Calculated properties

At the r²SCAN level, Ti4Rh3Ir [P4/mmm, no. 123] shows a reflectance (450 nm) of 51 %, a reflectance (550 nm) of 50 %, a reflectance (633 nm) of 53 % and a reflectance (650 nm) of 54 %.
According to r²SCAN, LaRuIrGa2 [I-4m2] has an absorption of a small sphere in water (400 to 700 nm) of 17 μm²/μm³ and an absorption of a small sphere in water (700 to 1350 nm) of 4.8 μm²/μm³.
According to r2SCAN with HSE06 band edges, Si on Ga's site in MgGa2O4 [P4122] (site 4b at 0.5 0.24 0) (remark: further charges may be stable) has a transition level above valence band (+1/0) of 4.71 eV and a transition level below conduction band (+1/0) of 0.04 eV.
At the r²SCAN level, Er3Si3O10F [P2_1/c, no. 14] shows an elastic constant (C44) of 58.1 GPa, an elastic constant (C55) of 97.8 GPa, an elastic constant (C66) of 64.7 GPa, an elastic constant (C15) of -5.2 GPa, an elastic constant (C25) of -14.9 GPa and an elastic constant (C35) of 11.8 GPa.
At the GGA-PBEsol level, ZrHfSi [I4/mmm] shows a lowest optical phonon at the zone centre (negative if imaginary) of 106.7 cm⁻¹.
According to r²SCAN, Sc2Rh2Zn [C2/c, no. 15] has an absorption of a small sphere in water (400 to 700 nm) of 12 μm²/μm³ and an absorption of a small sphere in water (700 to 1350 nm) of 5.6 μm²/μm³.
According to diffusion Monte Carlo on cohesion (with LDA's fixed nodes, against r2SCAN), RbMgBO3 [P213] has a correction by diffusion Monte Carlo to the cohesive energy of -0.03 eV per atom.
According to r²SCAN, BaRhSn4 [Cmcm, no. 63] has a width of hyperbolic range of 0.00 eV and a mean interband ε2 from 800 to 2500 nm of 47.